According to PBE, cubic Cs4 I2 Pt1 [Fd-3m, No. 227] has a total spin moment of 0.00 μB/formula unit.

At the HSE06 level, ErCo2Si2 [I4/mmm] (remark: other calculations of this phase find no net moment) shows a magnetic moment of 2.98 μB per formula unit.

According to r2SCAN, tetragonal Nb4 Pd5 [I4/mmm, No. 139] has a net moment of 0.00 μB per formula unit.

According to r2SCAN, hexagonal I3 Na1 V1 [P63/mmc, No. 194] (remark: not the ground state) has a total spin moment per formula unit of 3.0 μB.

At the HSE06 level, Li4MgO3 [P2/c] shows a magnetic moment of 0.00 μB per formula unit.

At the r2SCAN level, Mg5O3 [I4/mmm] shows a total magnetic moment of 0.00 μB per formula unit.

According to r2SCAN, rhombohedral Ag1 La2 Nb1 [R-3m, No. 166] has a magnetic moment per formula unit of 0.00 μB.

According to r2SCAN+U, monoclinic Am3 Ce1 Cr4 O12 [Pm, No. 6] has a total spin moment of 19.0 μB/formula unit.

According to r2SCAN+U, K3CoO4 [Pnma] has a net moment per formula unit of 0.00 μB.

At the PBEsol level, cubic Mn1 Ru1 Sn1 Ti1 [F-43m, No. 216] (remark: another spin order may be lower) shows a total spin moment of 0.92 μB per formula unit.

At the r2SCAN level, orthorhombic Ag1 Ga1 Se1 Te1 [I212121, No. 24] shows a total magnetic moment of 0.00 μB/formula unit.

At the r2SCAN+rVV10 level, trigonal copper dibromide [P-3m1, No. 164] (remark: another spin order may be lower) shows a net magnetic moment of 1.00 μB per formula unit.

According to rev-vdW-DF2, tetragonal iron hemiboride [I4/mcm, No. 140] has a total magnetic moment of 3.5 μB/formula unit.

At the r2SCAN+U level, monoclinic F6 Fe1 Ni2 [P21/c, No. 14] shows a net moment per formula unit of 0.00 μB.

At the r2SCAN level, CaAl9Sn5 [P3] shows a magnetic moment of 0.00 μB per formula unit.

At the r2SCAN level, CuMnGaS3 [Cm] shows a net moment of 0.00 μB/formula unit.